Calculations on a (110) surface slab of MgYAuCu (about 7 Å thick) with optB88-vdW yield a work function φ of 3.6 eV.
Calculations on monoclinic Mg2IrZn2 (110) (C2/c) (8.5 Å film) with DFT-HSE06 yield a work function φ of 3.7 eV.
With DFT-r2SCAN, we obtain for orthorhombic ditantalum carbide (100) (Pnnm) (C termination above 2 Ta) a work function φ of 5.6 eV.
With DFT-HSE06, we obtain for tetragonal LaPtGa3 (100) (I4mm) (8.7 Å film) a work function φ of 3.9 eV.
Calculations on WC-type molybdenum mononitride (0001) (P-6m2) with DFT-r2SCAN yield a work function φ of 5.8 eV. Measurements on MoN (phase not stated) find a work function of 5.33 eV (capacitor top electrode material).
Calculations on tetragonal Co3Pt5 (100) (P4/mmm) (half a plane of Co2Pt2 termination above CoPt3) with DFT-r2SCAN yield a work function φ of 5.0 eV.
Calculations on the (0001) surface of Cu2Cr3GeS8 (R-3m) (ending in Ge over Cu) with DFT-r2SCAN yield a work function φ of 5.0 eV.
With DFT-r2SCAN, we obtain for D023 Pd3In (001) (2 Pd termination above PdIn) a work function φ of 4.8 eV.
With HSEsol, we obtain for hexagonal Zn4Al3 (0001) (P6_3/m) (11.5 Å film) a work function φ of 4.0 eV.
With optB88-vdW, we obtain for an ultrathin sheet of monoclinic NbPtS2Se2 (Pm) (2 layers) (remark: doubtful) a work function φ of 5.2 eV.
With TM, we obtain for cubic CuAlGe (110) (F-43m) (6.1 Å film) a work function φ of 4.7 eV.
With DFT-r2SCAN, we obtain for tetragonal Y5Cu3 (100) (P4/mmm) (2 Cu (out of Y2Cu2) termination above Y3Cu) a work function φ of 4.0 eV.